Computed values

| Compound | Symmetry | Theory | Result |
|---|---|---|---|
| LaFeIrSi$_{2}$ | C2 | DFT (r2SCAN) | cell volume 510.0 Å³; number of formula units Z 6 |
| ammonium trifluoroberyllate | P2$_{1}$/c | r²SCAN+rVV10 | cell volume (36 atoms) 316.4 Å³ |